crystal & space group & method & result \\
\hline
K7NaZn2O6 & P-1 & DFT-r2SCAN & distance between the nearest zinc and oxygen atoms 1.88 Å; distance between the nearest sodium and oxygen atoms 2.31 Å; distance between the nearest potassium and oxygen atoms 2.55 Å \\
SrCa3Pt & Cmmm & DFT-r2SCAN & distance between the nearest calcium and platinum atoms 2.94 Å; distance between the nearest strontium and calcium atoms 3.82 Å \\